First-principles data

According to r²SCAN, La₆NRh₂ [P2₁/c] has a magnetisation μ0M of 0.034 T and a spin polarization at the Fermi level of -11 %.
At the r²SCAN level, BaO₈P₂Pd [C2/m] shows an electron effective mass along [010] of 0.87 m_e, a me* (2° from [101̄]) of 3.0 m_e and a me* (3° from [101]) of 17 m_e.